Calculated properties

With DFT (PBEsol), we obtain for SrCa2Ga2 (No. 139) a cell volume (10 atoms) of 300.2 Å³.
With DFT (r2SCAN), we obtain for B1 LaAs a cell volume (Z = 4) of 238.5 Å³.
With MACE-MPA-0 (machine-learned potential), we obtain for Sr2TiSnO6 (No. 25) a cell volume of 131.3 Å³ and a number of formula units Z of 1.
Calculations on In4AsSb3 (No. 38) with PET-MAD-S 1.6 (machine-learned potential) yield a cell volume of 532.0 Å³, a number of formula units Z of 2 and a volume per atom of 33.25 Å³.
With DFT-LDA, we obtain for PdSi2 (No. 58) a cell volume of 92.07 Å³ and a number of atoms in the cell of 6.
With r²SCAN+U, we obtain for CoFeO3 (No. 161) a cell volume (hexagonal axes) of 280.5 Å³ and a number of atoms in the cell of 30.
With DFT (r2SCAN), we obtain for MoFeP2 (No. 194) a cell volume (8 atoms) of 107.3 Å³.
With hybrid DFT (HSE06), we obtain for ZnWO4 (P-43m) a cell volume of 79.92 Å³ and a number of atoms in the cell of 6.